Computed values

rigid-ion Morse (force field) run on SnGeSiO6 (P312), -4.5% biaxial strain in the (0001) plane finished: ΔE vs. the undeformed cell = 75.16 meV atom⁻¹, direction-averaged in-plane stress σip (positive for tension) = -28.89 GPa
r2SCAN+rVV10 run on PtSCl2 (P-1), under biaxial strain of +2.4% in the (100) plane finished: ΔE vs. the undeformed cell = 1.717 meV atom⁻¹, direction-averaged in-plane stress σip (positive for tension) = 0.596 GPa
DFT-r2SCAN run on pyrite-type SnO2 (Pa-3), +0.75% shear strain between [110] and [001] finished: ΔE vs. the undeformed cell = 0.237 meV atom⁻¹, τ = 0.917 GPa
DFT-PBEsol run on SnGe2C3Si2 (P1), under biaxial strain of -2.4% in the (001) plane finished: ΔE vs. the undeformed cell = 13.76 meV atom⁻¹, direction-averaged in-plane stress σip (positive for tension) = -6.532 GPa
MACE-MPA-0 (machine-learned potential) run on Ti4AlN3 MAX phase, under biaxial strain of -1.2% in the (0001) plane finished: ΔE vs. the undeformed cell = 4.093 meV atom⁻¹, direction-averaged in-plane stress σip (positive for tension) = -4.936 GPa
DFT-r2SCAN run on macedonite (PbTiO3), uniaxially strained by -2.4% along [100] finished: ΔE vs. the undeformed cell = 2.315 meV atom⁻¹, longitudinal stress in uniaxial tension (+) or compression (−) = -2.719 GPa
EAM (force field) run on TiWNiAl5 (P2), uniaxially strained by -1.5% along [010] (remark: doubtful: it relaxed to a cell whose proportions differ from the given one's by over 8%) finished: ΔE vs. the undeformed cell = 1.236 meV atom⁻¹, longitudinal stress in uniaxial tension (+) or compression (−) = -1.689 GPa
MACE-MPA-0 (machine-learned potential) run on CoNiSi4 (Pmmn), under biaxial strain of +3% in the (100) plane finished: ΔE vs. the undeformed cell = 19.46 meV atom⁻¹, direction-averaged in-plane stress σip (positive for tension) = 7.284 GPa
DFT-r2SCAN run on RbNaZnS2 (C2/c), under +5.4% shear between [010] and [100] finished: ΔE vs. the undeformed cell = 3.473 meV atom⁻¹, τ = 0.809 GPa
r2SCAN+D3(BJ) run on Se2S (C2), +1.2% biaxial strain in the (010) plane finished: ΔE vs. the undeformed cell = 1.353 meV atom⁻¹, direction-averaged in-plane stress σip (positive for tension) = 0.716 GPa
TM run on Sc2AlN3 (I4/mmm), (001) biaxial strain, ε∥ = +2%, ε⊥ = 0 finished: ΔE vs. the undeformed cell = 11.48 meV atom⁻¹, direction-averaged in-plane stress σip (positive for tension) = 8.882 GPa
MACE-MPA-0+D3(BJ) (machine-learned potential) run on InGa5B2Sb8 (R3m), -3% [11-20] uniaxial strain, lateral dimensions fixed finished: ΔE vs. the undeformed cell = 6.781 meV atom⁻¹, longitudinal stress in uniaxial tension (+) or compression (−) = -2.756 GPa